Simulation summary

* Tb4PtGa12 [Im-3m]: r2SCAN meta-GGA (remark: 4f moments left out) magnetic moment 0.00 μB/atom
* CuSc2TeO6 [Pnma]: r2SCAN+rVV10 magnetic moment 0.00 μB/atom
* FeIr7 [P4/mmm]: r2SCAN meta-GGA magnetic moment 0.00 μB/atom
* VMnNi4 [C2/m]: r2SCAN meta-GGA magnetic moment 0.42 μB/atom